Calculated properties

Task: estimate the r2SCAN with the coupling to phonons result for Mg6In2N [P4/mmm].
Answer: r2SCAN electronic specific heat coefficient γ, including any spin-orbit correction 8.44 mJ/(mol K²)

Q: What does r2SCAN with the coupling to phonons give for Ti<sub>3</sub>B<sub>4</sub> [Immm]?
A: The r2SCAN electronic specific heat coefficient γ, including any spin-orbit correction is 5.97 mJ/(mol K²).

Task: estimate the r2SCAN with the coupling to phonons result for Ga<sub>2</sub>Ni<sub>3</sub>Sr [Cmmm] (spin-orbit: if heavy).
Answer: r2SCAN electronic specific heat coefficient γ, including any spin-orbit correction 13.52 mJ/(mol K²)